Computed values

Calculations on Mo4IrPt3 (Amm2, orthorhombic) with GGA-PBEsol (remark: without LO-TO splitting) yield an ω_max(Γ) of 265 1/cm.